Simulation summary

* Sc2O2Se [P6_3/mmc], 600 K: DFT (r2SCAN) a-axis lattice thermal conductivity 6.4 W/mK, phonon thermal conductivity along b 6.4 W/mK, lattice thermal conductivity along [001] 6.2 W/mK
* NiGaO3 [P-1], 600 K: r²SCAN+U lattice heat conductivity 6.3 W/mK, phonon thermal conductivity of the isotopically pure crystal 6.3 W/mK, κ_L at 100 nm grain size 4.7 W/mK, thermal diffusivity due to phonons 1.6 mm²/s, volumetric heat capacity at constant volume 4.03 MJ/(m³ K), heat-capacity-weighted anharmonic phonon linewidth as a percentage of frequency 3.4
* Ca2Zn2P3 [C2/m], 600 K: DFT (r2SCAN) lattice heat conductivity 1.6 W/mK, phonon thermal conductivity of the isotopically pure crystal 1.6 W/mK, κ_L at 100 nm grain size 1.4 W/mK, thermal diffusivity due to phonons 0.79 mm²/s, volumetric heat capacity at constant volume 2.04 MJ/(m³ K), heat-capacity-weighted anharmonic phonon linewidth as a percentage of frequency 4.7
* SrCoAs2O7 [P2_1/c], 300 K: r²SCAN+U a-axis lattice thermal conductivity 2.7 W/mK, phonon thermal conductivity along b 2.4 W/mK, lattice thermal conductivity along [001] 2.4 W/mK
* chalcopyrite CdSnSb2, 300 K: r²SCAN+rVV10 lattice heat conductivity 5.3 W/mK, phonon thermal conductivity of the isotopically pure crystal 5.3 W/mK, κ_L at 100 nm grain size 2.3 W/mK, thermal diffusivity due to phonons 4.5 mm²/s, volumetric heat capacity at constant volume 1.17 MJ/(m³ K), heat-capacity-weighted anharmonic phonon linewidth as a percentage of frequency 1.6
* monoclinic yttrium oxytungstate, 300 K: DFT (r2SCAN) a-axis lattice thermal conductivity 4.4 W/mK, phonon thermal conductivity along b 5.7 W/mK, lattice thermal conductivity along [001] 4.2 W/mK
* BiAl2Se4 [P4/nnc], 300 K: r²SCAN+rVV10 lattice heat conductivity 3.3 W/mK, phonon thermal conductivity of the isotopically pure crystal 3.3 W/mK, κ_L at 100 nm grain size 1.9 W/mK, thermal diffusivity due to phonons 2.3 mm²/s, volumetric heat capacity at constant volume 1.41 MJ/(m³ K), heat-capacity-weighted anharmonic phonon linewidth as a percentage of frequency 1.1
* BiCuO2 [P2_1/m], 300 K: r²SCAN+rVV10 lattice heat conductivity 5.4 W/mK, phonon thermal conductivity of the isotopically pure crystal 5.4 W/mK, κ_L at 100 nm grain size 3.4 W/mK, thermal diffusivity due to phonons 2.4 mm²/s, volumetric heat capacity at constant volume 2.22 MJ/(m³ K), heat-capacity-weighted anharmonic phonon linewidth as a percentage of frequency 3.1
* ZrP2S6 [P4_2/m], 600 K: DFT (r2SCAN) lattice heat conductivity 1.0 W/mK, phonon thermal conductivity of the isotopically pure crystal 1.0 W/mK, κ_L at 100 nm grain size 0.82 W/mK, thermal diffusivity due to phonons 0.63 mm²/s, volumetric heat capacity at constant volume 1.61 MJ/(m³ K), heat-capacity-weighted anharmonic phonon linewidth as a percentage of frequency 5.3
* Sr6SeS5 [C2/m], 300 K: r²SCAN+rVV10 lattice heat conductivity 8.3 W/mK, phonon thermal conductivity of the isotopically pure crystal 8.4 W/mK, κ_L at 100 nm grain size 4.5 W/mK, thermal diffusivity due to phonons 5.9 mm²/s, volumetric heat capacity at constant volume 1.42 MJ/(m³ K), heat-capacity-weighted anharmonic phonon linewidth as a percentage of frequency 1.0
* Na2CoGeO4 [Pmn2_1], 600 K: r²SCAN+U a-axis lattice thermal conductivity 6.3 W/mK, phonon thermal conductivity along b 3.0 W/mK, lattice thermal conductivity along [001] 4.5 W/mK
* omeiite (OsAs2) [Pnnm], at 300 K: DFT (r2SCAN) lattice heat conductivity 29 W/mK, phonon thermal conductivity of the isotopically pure crystal 30 W/mK, κ_L at 100 nm grain size 16 W/mK, thermal diffusivity due to phonons 13 mm²/s, volumetric heat capacity at constant volume 2.24 MJ/(m³ K), heat-capacity-weighted anharmonic phonon linewidth as a percentage of frequency 0.34
* rhombohedral FeF3 [R-3c], at 600 K: r²SCAN+U lattice heat conductivity 3.3 W/mK, phonon thermal conductivity of the isotopically pure crystal 3.3 W/mK, κ_L at 100 nm grain size 3.0 W/mK, thermal diffusivity due to phonons 1.1 mm²/s, volumetric heat capacity at constant volume 3.07 MJ/(m³ K), heat-capacity-weighted anharmonic phonon linewidth as a percentage of frequency 6.4
* Mg2AsN3 [Cmc2_1], 300 K: DFT (r2SCAN) a-axis lattice thermal conductivity 40 W/mK, phonon thermal conductivity along b 41 W/mK, lattice thermal conductivity along [001] 49 W/mK
* anticotunnite lithium sulfide, 300 K: DFT (r2SCAN) lattice heat conductivity 1.9 W/mK, phonon thermal conductivity of the isotopically pure crystal 1.9 W/mK, κ_L at 100 nm grain size 1.7 W/mK, thermal diffusivity due to phonons 0.77 mm²/s, volumetric heat capacity at constant volume 2.44 MJ/(m³ K), heat-capacity-weighted anharmonic phonon linewidth as a percentage of frequency 7.1
* sarcopside-type Co3(PO4)2 [P21/c], at 300 K: r²SCAN+U lattice heat conductivity 4.3 W/mK, phonon thermal conductivity of the isotopically pure crystal 4.3 W/mK, κ_L at 100 nm grain size 3.3 W/mK, thermal diffusivity due to phonons 1.7 mm²/s, volumetric heat capacity at constant volume 2.52 MJ/(m³ K), heat-capacity-weighted anharmonic phonon linewidth as a percentage of frequency 2.2
* Hg2Sb2O7 [Fd-3m], at 600 K: DFT (r2SCAN) lattice heat conductivity 3.2 W/mK, phonon thermal conductivity of the isotopically pure crystal 3.2 W/mK, κ_L at 100 nm grain size 2.5 W/mK, thermal diffusivity due to phonons 1.1 mm²/s, volumetric heat capacity at constant volume 3.02 MJ/(m³ K), heat-capacity-weighted anharmonic phonon linewidth as a percentage of frequency 3.5
* NdTm3S6 [P2_1/m], 300 K: DFT (r2SCAN) a-axis lattice thermal conductivity 2.5 W/mK, phonon thermal conductivity along b 4.6 W/mK, lattice thermal conductivity along [001] 3.5 W/mK
* YPSe3S [P-1], 600 K: r²SCAN+rVV10 a-axis lattice thermal conductivity 1.4 W/mK, phonon thermal conductivity along b 1.0 W/mK, lattice thermal conductivity along [001] 0.44 W/mK
* KGeH [P21/m], at 300 K: r²SCAN+rVV10 a-axis lattice thermal conductivity 2.3 W/mK, phonon thermal conductivity along b 4.4 W/mK, lattice thermal conductivity along [001] 2.1 W/mK
* alpha-platinum dioxide [P-3m1], 600 K: r²SCAN+rVV10 a-axis lattice thermal conductivity 180 W/mK, phonon thermal conductivity along b 180 W/mK, lattice thermal conductivity along [001] 3.2 W/mK
* tavorite lithium iron hydroxyphosphate, 300 K: r²SCAN+U lattice heat conductivity 5.9 W/mK, phonon thermal conductivity of the isotopically pure crystal 5.9 W/mK, κ_L at 100 nm grain size 4.3 W/mK, thermal diffusivity due to phonons 2.2 mm²/s, volumetric heat capacity at constant volume 2.67 MJ/(m³ K), heat-capacity-weighted anharmonic phonon linewidth as a percentage of frequency 2.8
* aluminum tantalate [Pnc2], 600 K: DFT (r2SCAN) a-axis lattice thermal conductivity 4.5 W/mK, phonon thermal conductivity along b 4.2 W/mK, lattice thermal conductivity along [001] 3.2 W/mK
* AgGaSeS [I212121], at 300 K: DFT (r2SCAN) lattice heat conductivity 0.60 W/mK, phonon thermal conductivity of the isotopically pure crystal 0.60 W/mK, κ_L at 100 nm grain size 0.56 W/mK, thermal diffusivity due to phonons 0.35 mm²/s, volumetric heat capacity at constant volume 1.68 MJ/(m³ K), heat-capacity-weighted anharmonic phonon linewidth as a percentage of frequency 6.0
* MnSnTeO6 [P-31c], at 300 K: r²SCAN+U a-axis lattice thermal conductivity 9.3 W/mK, phonon thermal conductivity along b 9.3 W/mK, lattice thermal conductivity along [001] 4.8 W/mK
* HoWB4 [Pbam], 300 K: DFT (r2SCAN) a-axis lattice thermal conductivity 38 W/mK, phonon thermal conductivity along b 33 W/mK, lattice thermal conductivity along [001] 46 W/mK